Simulation summary

cesium samarium oxide CsSmO2 (P63/mmc, #194)
functional: full matrix elements in PBEsol, on HSE06's bands
electron mobility from full matrix elements: 44 cm²/(V s)